compound	symmetry	system	experimental value	method	remark	result
C20H32O6	C2	-	-	r2SCAN+rVV10	-	energy above the convex hull 169 meV/atom; energy of cohesion 4.51 eV per atom; crystal density 1.26 g/cc
B6P (boron subphosphide)	R-3m	at 300 kelvin	-	r²SCAN	-	frequency below which phonons contribute 50% of κL in 100 nm grains 266 cm⁻¹; frequency below which phonons contribute 90% of κL in 100 nm grains 449 cm⁻¹
RuPSe	P2_1/c	-	-	r2SCAN+SOC	The undoped crystal's own electrons and holes change the coefficient by 10 μV/K or more up to 10¹⁹ per cm³ at 600 K and up to 10²⁰ at 900 K, and the second set's often at heavier doping and lower temperature too. Those values hang on the gap, and on giving electrons and holes the same relaxation time. r2SCAN usually makes a gap too narrow. HSE06 gives these bands a gap of 0.81 eV	intrinsic Seebeck coefficient at 300 K 198 μV/K; intrinsic Seebeck coefficient at 600 K 111 μV/K; intrinsic Seebeck coefficient at 900 K 83 μV/K
Hf4Rh5Ir	C2/m	-	-	r²SCAN	-	rigidity modulus 78.7 GPa; modulus of elasticity 210 GPa; Poisson's ratio σ 0.34; crystal density 14.4 g/cc; hydrostatic bulk modulus 212 GPa; AU 0.24
CaSn2S5	Pmmn	119Sn Mössbauer spectrum	-	r2SCAN+rVV10	-	Sn isomer shift δ (vs. CaSnO3 or SnO2) 1.36 mm/s; Sn quadrupole splitting 1.32 mm/s; principal component of the electric field gradient at the tin site -14.0 ×10²¹ V/m²; electric field gradient asymmetry η at the tin nucleus 0.95
Cs4TlI4Cl	I4	+1.6% uniaxial strain along [100], other dimensions held	-	HSE	-	lowest Γ-point phonon frequency excluding acoustic modes (imaginary reported as negative) 25.88 cm⁻¹
Y3Pd4	R-3	-	-	r²SCAN	-	optical absorption per unit volume of a small spherical particle in water between 400 and 700 nm 21 μm²/μm³; optical absorption per unit volume of a small spherical particle in water between 700 and 1350 nm 5.7 μm²/μm³
Rb2VOF4	Pna2_1	-	-	r2SCAN+U	-	total magnetic moment per atom 0.12 Bohr magnetons per atom
nickel monoaluminide (110)/TaN-terminated tantalum nitride (0001) (ε-TaN structure) stack	-	-	-	r2SCAN+rVV10	-	work of separation 2.44 J/m2; work of adhesion Wad (at most 2γ_metal) 2.44 J/m2; contact angle θ 77 deg; film–substrate separation 2.01 Å
In4Ga2Sb5P	C2	-	-	r2SCAN+D4+SOC	-	electronic density of states near the Fermi level (within about 0.4 eV) 0.499 states/eV per atom
molybdenum disulfide/WSTe van der Waals heterostructure	-	-	-	r2SCAN+rVV10	-	E_bind 18.5 meV Å⁻²; interfacial distance 3.62 Å
antifluorite potassium selenide	-	-	formation enthalpy -372.6 kJ/mol	r2SCAN+rVV10	-	enthalpy of formation -1.29 eV per atom
Ca2Pt3AuGe4	P-4m2	-	-	r²SCAN	-	average Bader charge of Ca 1.46 e; average Bader charge of Pt -1.16 e; average Bader charge of Au -0.69 e; average Bader charge of Ge 0.31 e
amorphous C29H28Si27N16 at 2.484 g/cm³	-	-	-	r2SCAN+rVV10	a learned potential made the glass	modulus of elasticity 189 GPa; mean number of nearest neighbours 3.69; average bond distance 1.792 Å; energy of formation ΔEf -0.217 eV per atom; calculated pressure 1.6 GPa
MgCdSeS	Cc	-	-	r²SCAN	-	crystal density 4.007 g/cc; ⟨dNN⟩ 2.507 Å; lattice parameter a 8.343 Å; length of lattice vector b 8.342 Å; unit-cell parameter c 7.213 Å; lattice angle β of the conventional cell 125.1 deg
CaLaBi	I4/mmm	-	-	r2SCAN+rVV10	-	total magnetic moment per atom 0.15 Bohr magnetons per atom
La2SnO2S3	Pnma	-	La2SnO2S3 (orthorhombic): density 5.37 g/cm³ (single crystal, calculated from lattice parameters)	r²SCAN	-	rigidity modulus 37.4 GPa; modulus of elasticity 94.9 GPa; Poisson's ratio σ 0.27; crystal density 5.24 g/cc; hydrostatic bulk modulus 68.4 GPa; AU 0.15
C9H9ClN2O2	P-1	-	-	r2SCAN+rVV10	-	electron occupation of the 2p subshell per carbon atom 2.6; centroid of the occupied C 2p PDOS (E_VBM = 0) -5.61 eV; electron occupation of the 1s subshell per hydrogen atom 0.7; centroid of the occupied H 1s PDOS (E_VBM = 0) -5.59 eV; electron occupation of the 2p subshell per oxygen atom 4.6; centroid of the occupied O 2p PDOS (E_VBM = 0) -3.53 eV
NiAs-type NbS	P63/mmc	+1.5% biaxial strain in the (10-10) plane	-	HISS	-	electronic density of states near the Fermi level (within about 0.2 eV) 0.500 states/eV per atom; Fermi velocity averaged over the Fermi surface 7.385 10⁵ m/s; strain energy per atom 7.594 meV/atom; average in-plane stress (σxx + σyy)/2 (tensile > 0) 5.496 GPa
SrZnSb2	Pnma	(401) surface	-	r²SCAN	-	specific surface energy 0.44 J/m2
MgPd2Au	P4/mmm	-	-	r²SCAN	-	density of states at the Fermi level 0.43 per eV per atom
Föppl-structure lithium peroxide	-	gap: HSE06, wavelength: 589, thickness: 500	-	r²SCAN	-	calculated Kane parameter Ep for the transition across the lowest direct bandgap 0.54 eV
LiSb3O4Cl2	Amm2	-	-	diffusion Monte Carlo on cohesion (with LDA's fixed nodes, against r2SCAN+rVV10)	-	diffusion Monte Carlo correction to the cohesive energy -0.13 eV per atom
crystalline W3VC4 on amorphous HfO2 with 2 O/nm² between them	-	-	-	r²SCAN	a learned potential made the glass; this method failed its lab check	effective metal work function 4.833 eV